First-principles data

samarium disulfide (SmS2) (#12); r²SCAN, harmonic; ratio of the lowest phonon gap's upper edge to its lower (1 if there is no gap) by r2SCAN 1.04; zero-point energy by r2SCAN 36.7 meV per atom; vibrational entropy at 298 K by r2SCAN 92.7 J/(mol K)
Zr$_{0.5}$Bi$_{0.37}$Ti$_{0.13}$O$_{1.815}$ glass; r²SCAN+rVV10 (remark: a learned potential made the glass); vibrational entropy at 300 K 2.69 k_B per atom; zero-point energy 61.8 meV/atom
AlAuY (#62); r²SCAN; isochoric heat capacity (50 K) 27.6 J/(mol K); isochoric heat capacity (100 K) 50.4 J/(mol K); isochoric heat capacity (200 K) 66.3 J/(mol K); isochoric heat capacity (298 K) 70.8 J/(mol K); isochoric heat capacity (600 K) 73.8 J/(mol K); isochoric heat capacity (1000 K) 74.4 J/(mol K)
anatase (titanium(IV) oxide) (TiO2); r²SCAN; vibrational entropy (50 K) 1.8 J/(mol K); vibrational entropy (100 K) 9.9 J/(mol K); vibrational entropy (200 K) 31.2 J/(mol K); vibrational entropy (298 K) 50.7 J/(mol K); vibrational entropy (600 K) 94.8 J/(mol K); vibrational entropy (1000 K) 130.8 J/(mol K); vs experiment: standard entropy = 49.92 J/(mol K) (anatase, 298 K)
RhTiCaP$_{2}$ (#119); PBEsol+DMFT; electronic heat capacity coefficient γ 14.405 mJ/(mol K²)
InAu$_{2}$Mg$_{2}$Sr (#164); r²SCAN; energy above hull 69 meV/atom; cohesive energy 2.98 eV/atom; states at Fermi level 0.36 per eV per atom; unenhanced Sommerfeld coefficient 5.16 mJ/(mol K²); density 7.62 g/cm³; formation energy with spin-orbit coupling -0.575 eV/atom
Al$_{2}$SbO$_{6}$ (#136); r²SCAN; energy above hull 108 meV/atom; cohesive energy 5.33 eV/atom; states at Fermi level 0.41 per eV per atom; unenhanced Sommerfeld coefficient 8.73 mJ/(mol K²); density 5.09 g/cm³; formation energy with spin-orbit coupling -2.351 eV/atom
MoHf$_{2}$Ba$_{3}$O$_{9}$ (#12); r²SCAN+U; vibrational entropy (50 K) 30 J/(mol K); vibrational entropy (100 K) 106 J/(mol K); vibrational entropy (200 K) 253 J/(mol K); vibrational entropy (298 K) 368 J/(mol K); vibrational entropy (600 K) 603 J/(mol K); vibrational entropy (1000 K) 788 J/(mol K)
Zn$_{2}$Pt$_{9}$V (#123); r²SCAN; energy above hull 0.0 meV/atom; cohesive energy 5.35 eV/atom; states at Fermi level 0.79 per eV per atom; unenhanced Sommerfeld coefficient 22.4 mJ/(mol K²); density 18.22 g/cm³; formation energy with spin-orbit coupling -0.431 eV/atom
Mg5Rh6P (Immm); r²SCAN; energy above hull 0.0 meV/atom; cohesive energy 4.33 eV/atom; states at Fermi level 0.30 per eV per atom; unenhanced Sommerfeld coefficient 8.4 mJ/(mol K²); density 7.52 g/cm³
PdLi$_{2}$Sb (#216); PBEsol; lowest optical phonon at the zone centre (negative if imaginary) 131.5 cm⁻¹; mean linear thermal expansion coefficient at 300 K 18.37 10⁻⁶/K; mean Grüneisen parameter at 300 K 1.740; heat capacity at constant pressure at 300 K 92.96 J/(mol K); entropy at 298.15 K 122.56 J/(mol K)
Ti$_{3}$C$_{2}$Ge MAX phase; PBEsol+DMFT; electronic heat capacity coefficient γ 5.490 mJ/(mol K²); vs experiment: Sommerfeld coefficient = 6.42 mJ/(mol K²) (MAX phase, low-temperature heat capacity)
Mg$_{9}$Y$_{2}$Sr (#166); r²SCAN; energy above hull 14 meV/atom; cohesive energy 2.20 eV/atom; states at Fermi level 0.74 per eV per atom; unenhanced Sommerfeld coefficient 20.9 mJ/(mol K²); density 2.49 g/cm³
RbSnSe2S (P-1); r²SCAN+rVV10; vibrational entropy (50 K) 42.0 J/(mol K); vibrational entropy (100 K) 93.5 J/(mol K); vibrational entropy (200 K) 164.5 J/(mol K); vibrational entropy (298 K) 210.5 J/(mol K); vibrational entropy (600 K) 295.5 J/(mol K); vibrational entropy (1000 K) 359.0 J/(mol K)
ordered Ta$_{0.5}$Nb$_{0.5}$S$_{2}$ (#10); PBEsol+DMFT; electronic heat capacity coefficient γ 3.630 mJ/(mol K²)
MoInO$_{4}$ (#15); r²SCAN+U; isochoric heat capacity (50 K) 16.8 J/(mol K); isochoric heat capacity (100 K) 46.8 J/(mol K); isochoric heat capacity (200 K) 90.0 J/(mol K); isochoric heat capacity (298 K) 113.4 J/(mol K); isochoric heat capacity (600 K) 138.0 J/(mol K); isochoric heat capacity (1000 K) 145.2 J/(mol K)
Ag$_{2}$RhMg$_{3}$ (#164); r²SCAN; energy above hull 17 meV/atom; cohesive energy 3.03 eV/atom; states at Fermi level 0.29 per eV per atom; unenhanced Sommerfeld coefficient 4.14 mJ/(mol K²); density 6.48 g/cm³
Zn$_{2}$Ti$_{6}$CN (#225); r²SCAN; energy above hull 11 meV/atom; cohesive energy 5.12 eV/atom; states at Fermi level 0.64 per eV per atom; unenhanced Sommerfeld coefficient 15.2 mJ/(mol K²); density 5.28 g/cm³
SrRhGa3 (I4mm); PBEsol+DMFT; electronic heat capacity coefficient γ 6.980 mJ/(mol K²)
CuCoB2O5 (P-1); PET-OMat, harmonic, at constant volume, on a structure that the potential relaxed and DFT didn't; harmonic heat capacity at 298 K by a learned potential 145.8 J/(mol K)
B11 TiAg (P4/nmm); PBEsol+DMFT; electronic heat capacity coefficient γ 1.936 mJ/(mol K²)
SnPd$_{2}$SrP (#107), +2.4% biaxial strain in the (001) plane, other dimensions held; PBEsol+DMFT; electronic heat capacity coefficient γ 4.190 mJ/(mol K²)
AlTi$_{2}$B$_{2}$ (#127); r²SCAN; energy above hull 88 meV/atom; cohesive energy 5.83 eV/atom; states at Fermi level 0.32 per eV per atom; unenhanced Sommerfeld coefficient 3.75 mJ/(mol K²); density 4.30 g/cm³
Al$_{4}$CoRh$_{2}$Ir (10$\bar{1}$0) surface (#166), 3.6 Å film; PBEsol+DMFT; electronic heat capacity coefficient γ 47.344 mJ/(mol K²)